formula, space group, functional, result
MoNbSeTe3, P3m1, rev-vdW-DF2, cell volume 149.0 Å³; number of atoms in the cell 6
NiAl4, R-3m, PBEsol, "cell volume (hexagonal axes, Z = 3) 218.8 Å³"
SiTeS, I2_12_12_1, r2SCAN+rVV10, cell volume 333.1 Å³; number of formula units Z 4
BiTeSe, C2/m, r2SCAN+D4, cell volume (Z = 4) 399.1 Å³
magnesium boron nitride, P6_3/mmc, HSE06, cell volume (Z = 2) 173.2 Å³; volume per atom 12.37 Å³
Ca2ZnN2, I4/mmm, r²SCAN, cell volume (10 atoms) 159.5 Å³
KNa2Au3Sb2, R-3m, r²SCAN, "cell volume (hexagonal axes, 24 atoms) 636.7 Å³"
MnCoPt3, Cmcm, r²SCAN, cell volume (20 atoms) 286.2 Å³; volume per atom 14.31 Å³
KGeF2Cl, P2_1/m, r²SCAN, cell volume (10 atoms) 219.8 Å³
Sr4PBiO, I4mm, LDA, cell volume 387.6 Å³; number of atoms in the cell 14; volume per atom 27.68 Å³
Sr3LaTa3O12, R3m, r²SCAN, "cell volume (hexagonal axes, Z = 3) 747.8 Å³; volume per atom 13.12 Å³"
InGa5P3As3, P3m1, MACE-MPA-0 (machine-learned potential), cell volume (12 atoms) 278.1 Å³
Bi2HgTe3, P-3m1, r²SCAN, cell volume 215.9 Å³; number of atoms in the cell 6
Cu2VO5, P-1, HSE06, cell volume (32 atoms) 357.8 Å³
pyrite-type cobalt phosphosulfide, -, r2SCAN+rVV10, cell volume 156.6 Å³; number of atoms in the cell 12
InGaSnO5, P2/m, HSE06, cell volume 409.6 Å³; number of atoms in the cell 32; volume per atom 12.80 Å³